[HSE03] Au1 Mn1 Ni4 (P-1), on the lattice of MnPd4Au: net spin moment = 0.55 μ_B/atom
[r2SCAN+rVV10] C4HN5 (P21/c), +1.6% biaxial strain in the (010) plane: CBM effective mass = 2.67 m₀
[DFT (r2SCAN)] Cu2 Hf1 Rh1 (I4/mmm): unscreened plasma frequency = 4.88 eV, rms Fermi velocity ⟨v_F²⟩^(1/2) = 6.26 ×10⁵ m/s, bulk resistivity × electron mean free path = 14.6 ×10⁻¹⁶ Ω m², min. plasma freq. = 4.12 eV, largest principal value of ωp = 5.22 eV, ρ × λ (best axis) = 12.8 ×10⁻¹⁶ Ω m²
[TPSS] Cd5SeS2Te2 (Cm): direction-averaged hole mass mh (harmonic mean) = 0.439 m₀
[DFT (r2SCAN)] HfCo6Ge6 (P6/mmm) (remark: metallic, and in good metals electrons carry most of the heat): K/G = 1.74, speed of sound (longitudinal) = 5.92 km s⁻¹, shear sound velocity = 3.38 km s⁻¹, mean sound velocity vm = 3.75 km s⁻¹, Debye temperature θD = 477 K, minimum lattice thermal conductivity = 1.3 W/m·K
[hybrid DFT (HSE06)] As1 In1 Te1 Zn1 (Pmn21): calculated band-gap energy = 1.24 eV
[HSE06 + SOC] In0.25Al0.75As0.3125P0.6875/AlGaAs (37.5% Al), strained to GaAs (001): ΔEc (Al0.375Ga0.625As relative to In0.25Al0.75As0.3125P0.6875) = 0.261 eV, ΔEv (In0.25Al0.75As0.3125P0.6875 relative to Al0.375Ga0.625As) = -0.477 eV, calculated energy gap of In0.25Al0.75As0.3125P0.6875 = 2.029 eV, calculated energy gap of Al0.375Ga0.625As = 1.812 eV
[Eliashberg theory (on r2SCAN's linear response, with PBEsol's spin-orbit correction)] Hf1 Ir2 Zn1 (Fm-3m): Sommerfeld coefficient γ (r2SCAN, SOC-corrected where applicable) = 0.75 mJ/(mol K²), Tc (anisotropic Eliashberg, r2SCAN, any SOC correction included) = 0.0 K, electron-phonon mass enhancement parameter λ at the r2SCAN level, after any spin-orbit coupling correction = 0.05, Tc from the isotropic Eliashberg equations using r2SCAN with any SOC correction applied = 0.0 K, product λ⟨ω²⟩ of EPC constant and mean square phonon frequency = 10.8 meV², logarithmic average phonon frequency ω_log in r2SCAN, including any spin-orbit correction = 12.4 meV